Simulation summary

We ran Meep, on r²SCAN+rVV10 with the gap of HSE06 on SbSF (P2<sub>1</sub>/c, no. 14) and found that its wire-grid polarizer extinction ratio at 193 nm is 26.2 dB and its wire-grid transmission for the passed polarisation at 193 nm is 30 %.
We ran Meep, on r²SCAN+U with the gap of HSE06 on α-copper(II) orthovanadate (P-1, no. 2) and found that its wire-grid polarizer extinction ratio at 193 nm is 31.7 dB and its wire-grid transmission for the passed polarisation at 193 nm is 27 %.